Calculated properties

formula  symmetry  theory  result
tetragonal Mg₆CdZn  I4/mmm, No. 139  LAK  cell volume 340.5 Å³; number of formula units Z 2; volume per atom 21.28 Å³
trigonal Ga₂AlN₃  P3̄m1, No. 164  PET-MAD-S 1.6 (machine-learned potential)  cell volume 53.85 Å³; number of atoms in the cell 6
rhombohedral NaHoS₂  R3̄m, No. 166  DFT-r2SCAN  cell volume (hexagonal axes, Z = 3) 267.8 Å³; volume per atom 22.32 Å³
tetragonal Mg₄HfAg₅  P4/mmm, No. 123  DFT-r2SCAN  cell volume 181.9 Å³; number of formula units Z 1